Computed values

Hf2CBi2 (space group R-3m) by r2SCAN+rVV10 → magnetic moment per formula unit 0.00 μB
SrTiCu (space group I4/mmm) by r2SCAN (remark: the magnetic order is undecided) → magnetic moment per formula unit 0.04 μB
SrSiF6 (space group R-3m) by PBE → magnetic moment per formula unit 0.00 μB
FrCrSe2 (space group R-3m) by r2SCAN+SOC (remark: another spin order may be lower) → magnetic moment per formula unit 3.00 μB
Cs12O3Cl5 (space group P-62m) by r2SCAN+rVV10 → magnetic moment per formula unit 0.8 μB
BeInAlS4 (space group I-4) by HSE06 → magnetic moment per formula unit 0.00 μB
zinc-blende ZnSe (space group F-43m) by r2SCAN+rVV10 → magnetic moment per formula unit 0.00 μB
TiPt2Se4Te2 (space group P-3m1) by HSE06+D3(BJ) → magnetic moment per formula unit 0.26 μB
MnFePd (space group P3m1) by PBE (remark: not the ground state) → magnetic moment per formula unit 6.84 μB
Cu2RuO5 (space group C2/c) by r2SCAN → magnetic moment per formula unit 0.22 μB
LaCuZnFeO6 (space group Pc) by r2SCAN+U → magnetic moment per formula unit 0.00 μB
La2ThHfO7 (space group Cmcm) by r2SCAN+rVV10 → magnetic moment per formula unit 0.00 μB
W14Os3Ir15 (space group Pm) by r2SCAN → magnetic moment per formula unit 0.00 μB
Ta2Mn2FeAl (space group Cmcm) by HISS (remark: another spin order may be lower) → magnetic moment per formula unit 6.57 μB
Cs2LaGaS4 (space group C2) by HSE06 → magnetic moment per formula unit 0.00 μB
Cu2MgSiS4 (space group Cmcm) by r2SCAN → magnetic moment per formula unit 0.00 μB